DFT results

HSE06 predicts that Pt₂CoNiO₆ [R3] has a theoretical energy gap of 3.5 eV.

DD-RSH-CAM predicts that B1 KF has a theoretical energy gap of 12.7 eV. When KF (Fm-3m) is measured, the band gap is 10.8 eV.

GGA-PBEsol gives zinc-blende AlAs [F4̄3m] a theoretical energy gap of 1.3 eV. Experimentally, it has a band gap of 2.2 eV (298 K).

HSE06 predicts that AuKRbAs [Pmmn] has a theoretical energy gap of 1.5 eV.